DFT results

* PtAg<sub>2</sub>Zn<sub>6</sub> (C2/c): r²SCAN electrons per atom (filled shells, Pt 5d) 9.4, band centre from the Fermi level (filled shells, Pt 5d) -3.75 eV, electrons per atom (filled shells, Ag 4d) 9.9, band centre from the Fermi level (filled shells, Ag 4d) -5.66 eV, electrons per atom (filled shells, Zn 3d) 10, band centre from the Fermi level (filled shells, Zn 3d) -7.92 eV
* ordered Sr<sub>0.5</sub>Ca<sub>0.5</sub>Pd (P4/mmm): r²SCAN plasma frequency 3.55 eV, rms Fermi velocity 5.74 ×10⁵ m/s, resistivity times mean free path 25.7 ×10⁻¹⁶ Ω m², lowest plasma frequency 3.07 eV, highest plasma frequency 3.77 eV, resistivity times mean free path along best axis 24.6 ×10⁻¹⁶ Ω m²
* Tl<sub>2</sub>Ni(H<sub>2</sub>P<sub>2</sub>O<sub>7</sub>)<sub>2</sub>·2H<sub>2</sub>O (P-1): r²SCAN+U+rVV10 mean on site force constant (Tl) 30 N/m, mean on site force constant (Ni) 216 N/m, mean on site force constant (H) 214 N/m, mean on site force constant (P) 1028 N/m, mean on site force constant (O) 411 N/m
* monoclinic Ag<sub>2</sub>CO<sub>3</sub>, at 10 GPa: MACE-MPA-0 (machine-learned potential) lowest optical phonon at the zone centre (negative if imaginary) 21.83 cm⁻¹
* NpSe<sub>3</sub> (P2<sub>1</sub>/m): rVV10 volume 27.7 Å³ per atom
* PrFe4P12 (Im-3): AM05 elastic constant C33 359 GPa, elastic constant C44 121 GPa, elastic constant C66 121 GPa
* In<sub>4</sub>NPAs<sub>2</sub> (P3m1): r²SCAN lowest optical phonon at the zone centre (negative if imaginary) 35.22 cm⁻¹
* Ga<sub>5</sub>AlP<sub>6</sub> (P3m1): GGA-PBEsol volume 20.2 Å³ per atom
* Li2V6O15 (C2/m): r²SCAN+U mean Bader charge (Li) 0.93 e, mean Bader charge (V) 2.29 e, mean Bader charge (O) -1.04 e
* Sr<sub>4</sub>Pd<sub>2</sub>In<sub>3</sub> (C2/m): r²SCAN width of hyperbolic range 0.00 eV, mean interband ε2 from 800 to 2500 nm 35
* ordered Cd<sub>0.5</sub>Zn<sub>0.5</sub>BeS<sub>2</sub> (P3m1): SevenNet-l3i5 (machine-learned potential) lowest optical phonon at the zone centre (negative if imaginary) 46.79 cm⁻¹
* ordered WGe<sub>0.5</sub>Si<sub>1.5</sub> (Cm): r²SCAN lattice constant a 8.533 Å, lattice constant b 3.241 Å, lattice constant c 6.487 Å, density 10.50 g/cm³, mean distance to the nearest neighbour 2.599 Å, β of the conventional cell 112.3 °
* MnOs<sub>2</sub>O<sub>8</sub> (P-1): r²SCAN+rVV10 largest spin moment within a sphere 3.55 μB
* Cd in place of Al or Ga at the interface of Al0.5Ga0.5As on GaAs(001), 1.56×10¹⁴ per cm²: r²SCAN segregation energy (from the interior of GaAs) 0.01 eV, segregation energy (from the interior of Al0.5Ga0.5As) -0.03 eV, partition energy (inside Al0.5Ga0.5As less inside GaAs) 0.04 eV
* AlOCl/PtSe<sub>2</sub> vdW heterojunction: HSE06 with r²SCAN's spin-orbit shift computed lower sheet's gap 1.74 eV, computed upper sheet's gap 7.51 eV
* BaBe2Si2O7 (Pmn21): r²SCAN powder d 0.49 pm/V, largest d with pump and harmonic polarised alike 0.84 pm/V, Miller ratio 0.071 pm/V